According to r²SCAN with HSE06 band edges, F on S's site in Ga3Al2P3S3 (Pmm2) (site 1b at 0 0.5 0.22, in the growth that favours it most) has a defect formation energy at the valence band maximum (q = +1) of -0.69 eV and a defect formation energy at the valence band maximum (q = -1) of 3.93 eV.

At the r²SCAN+rVV10 and r²SCAN level, CuHg<sub>2</sub>AlTe<sub>4</sub> (copper mercury aluminum telluride) (Pmn2<sub>1</sub>) (remark: signs depend on the cell's orientation) shows a piezoelectric constant d15 of 6.2 pC/N, a piezoelectric constant d24 of 4.3 pC/N, a piezoelectric constant d31 of 1.9 pC/N, a piezoelectric constant d32 of 2.0 pC/N and a piezoelectric constant d33 of -2.3 pC/N.

At the r²SCAN level, Ca<sub>3</sub>Al<sub>2</sub>As<sub>4</sub> (calcium aluminum arsenide) (C2/c) shows an elastic constant C<sub>44</sub> of 29.1 GPa, an elastic constant C<sub>55</sub> of 34.2 GPa, an elastic constant C<sub>66</sub> of 38.0 GPa, an elastic constant C<sub>15</sub> of -1.4 GPa, an elastic constant C<sub>25</sub> of -0.9 GPa and an elastic constant C<sub>35</sub> of -9.9 GPa.

According to r²SCAN, kappa-phase Zr<sub>9</sub>Re<sub>4</sub>B has a ΔE<sub>f</sub> of -0.3 eV/atom.

According to r²SCAN, the (001) surface plane of intermetallic V<sub>2</sub>Ru (Cmcm) (6.3 Å thick film) has an average nearest-neighbour interatomic distance of 2.514 Å, a separation of the film's two opposite outermost atomic planes of 4.250 Å and a minimum atomic pair distance r<sub>min</sub> of 2.451 Å.

According to r²SCAN+rVV10 shifted to the HSE06 gap, Cs3HF2 (I4/mmm) has a long-wavelength refractive index of 1.61, an ion-clamped dielectric constant of 2.60, a real part of the complex refractive index at 589 nm of 1.64, a birefringence in the long-wavelength limit of 0.010, a birefringence Δn at 589 nm of 0.014 and a ν<sub>d</sub> of 32.

According to HSE06, double perovskite Sr<sub>2</sub>TmSbO<sub>6</sub> (remark: 4f levels left out) has a calculated minimum direct energy gap of 5.76 eV and a calculated band gap with SOC of 5.69 eV.

According to r²SCAN-L, LiRuF<sub>6</sub> (lithium ruthenium fluoride) (P312) (+2.4% isotropic strain within the (0001) plane) has a highest spin magnetic moment among all atomic sites of 2.082 μB, a strain energy per atom of 1.482 meV atom⁻¹ and a mean in-plane stress σ<sub>∥</sub> (positive = tensile) of 1.611 GPa.

At the r²SCAN level, Sc3TeS (P21/m) shows an ε<sub>2</sub> at 0.5 eV excluding the intraband (Drude) term of 45, an ε<sub>2</sub> at 0.75 eV excluding the intraband (Drude) term of 31, an ε<sub>2</sub> at 1 eV excluding the intraband (Drude) term of 23, an ε<sub>2</sub> at 1.25 eV excluding the intraband (Drude) term of 21, an ε<sub>2</sub> at 1.5 eV excluding the intraband (Drude) term of 19 and an ε<sub>2</sub> at 2 eV excluding the intraband (Drude) term of 12.

According to r²SCAN, MgSnTeO<sub>6</sub> (P-31c) (at a temperature of 600 K) has a median v<sub>g</sub> (heat carriers, highest-κ direction) of 2.8 km s⁻¹ and a median τ of heat-carrying phonons along the κ<sub>max</sub> direction of 4.1 ps.

According to HSE06 + spin-orbit coupling, electron transport in wurtzite MgSe (P6<sub>3</sub>mc) has a Seebeck coefficient α for a doping density of 1e+18/cm³ at 600 K of -383 μV K⁻¹, a Seebeck coefficient α for a doping density of 1e+19/cm³ at 600 K of -195 μV K⁻¹ and a Seebeck coefficient α for a doping density of 1e+20/cm³ at 600 K of -61 μV K⁻¹.

According to r²SCAN + spin-orbit coupling, Mn2Pd2PtCu2 (C2/m) has an orbital magnetic moment of copper with spins along the b axis of 0.005 μB.

According to r²SCAN, Hf at infinite dilution in HfV<sub>47</sub>N<sub>24</sub> (hafnium vanadium nitride) (Cm) has an enthalpy of solution of the dopant of -0.22 eV, an E<sub>sol</sub>(dopant) at the solubility limit of 1.17 eV, a volume change per dopant atom of 7.2 Å³ and a dopant–vacancy binding energy of 0.27 eV.

According to r²SCAN, VMo4 (R-3m) has a per-atom electron population of the occupied V(3d) states of 3.8, a centre of gravity of the occupied V 3d states with respect to the Fermi energy of -1.91 eV, a per-atom electron population of the occupied Mo(4d) states of 5.2 and a centre of gravity of the occupied Mo 4d states with respect to the Fermi energy of -2.75 eV.

At the r²SCAN level, ZrSn<sub>2</sub>CuN (zirconium tin copper nitride) (P4/mmm) (remark: without LO-TO splitting) shows a top zone-centre optical mode of 476 1/cm.

At the r²SCAN+rVV10 level, CaHgUBr<sub>6</sub> (calcium mercury uranium bromide) (P-31c) shows an energy above the hull (EAH) of 95 meV atom⁻¹, an E<sub>coh</sub> of 3.55 eV/atom, a theoretical density of 4.32 g cm⁻³ and a SOC-corrected formation energy of -1.539 eV/atom.

According to r²SCAN+U, AgBiCu<sub>2</sub>F<sub>8</sub> (silver bismuth copper fluoride) (I422) has a ΔE<sub>f</sub> of -2.0 eV/atom.

According to r²SCAN, V2Mn3Al (P4/mmm) has a bulk elastic modulus of 86 GPa.

According to r²SCAN, NaNbO2F2 (P21/c) has a first-order pressure coefficient of the electronic gap of 62.4 meV/GPa, a calculated change in band gap per unit volumetric strain of -2.83 eV, a calculated change in the smallest direct energy gap per unit volumetric strain of -3.44 eV and a modulus of hydrostatic compression of 45.4 GPa.

At the r²SCAN level, Y<sub>8</sub>C<sub>3</sub>Te<sub>2</sub> (P-1) shows an average Bader charge of Y of 1.34 e, an average Bader charge of C of -2.46 e and an average Bader charge of Te of -1.67 e.

At the r²SCAN level, the (101) surface plane of Rh<sub>2</sub>MnSb (rhodium manganese antimonide) (I4/mmm) (terminated by a half layer of Sb over Rh) shows an on-site magnetic moment μ of the outermost Mn atoms of 4.05 μB.

According to r²SCAN+rVV10, MoVS<sub>4</sub> (molybdenum vanadium sulfide) (P-6m2) (remark: without LO-TO splitting) has a top zone-centre optical mode of 468 1/cm.

According to HSE06, Ni<sub>2</sub>CoMn<sub>3</sub>(PO<sub>4</sub>)<sub>6</sub> (P1) has a max. abs. magnetic moment per Mn atom (within atomic spheres) of 3.27 μB, a max. abs. magnetic moment per Co atom (within atomic spheres) of 3.12 μB, a max. abs. magnetic moment per Ni atom (within atomic spheres) of 1.76 μB and a max. abs. magnetic moment per O atom (within atomic spheres) of 0.10 μB.

According to r²SCAN, intermetallic ScNb<sub>2</sub>Rh<sub>9</sub> (P4/mmm) has an absorption cross section per unit volume of a small sphere in water from 400 to 700 nm of 7.4 μm²/μm³ and an absorption cross section per unit volume of a small sphere in water from 700 to 1350 nm of 3.2 μm²/μm³.